Computed values

We ran r²SCAN+rVV10 on hexagonal intermetallic Ca₆PtBi₂ (space group P6̄2m, No. 189) and found that its distance to the convex hull is 50 meV/atom, its cohesive energy (E_coh) is 3.57 eV per atom, its Fermi-level density of states is 0.45 per eV per atom, its bare electronic specific heat coefficient γ is 9.45 mJ/(mol K²), its ρ is 5.22 g/cm^3 and its spin-orbit-corrected formation energy per atom is -0.827 eV per atom.
When Zr₅₄W₂₈Al₁₈ amorphous alloy is calculated with r2SCAN meta-GGA (remark: a learned potential made the glass), the vibrational entropy at 300 K is 4.33 k_B per atom and the ZPVE is 29.5 meV/atom.
We ran PBEsol+DMFT on rhombohedral intermetallic NiAl₆ (space group R3̄, No. 148) and found that its Sommerfeld coefficient γ is 6.671 mJ/(mol K²).
We ran r2SCAN meta-GGA on orthorhombic intermetallic TmZn₂ (space group Imma, No. 74) and found that its distance to the convex hull is 0.0 meV/atom, its Fermi-level density of states is 0.46 per eV per atom, its bare electronic specific heat coefficient γ is 3.24 mJ/(mol K²) and its ρ is 8.81 g/cm^3.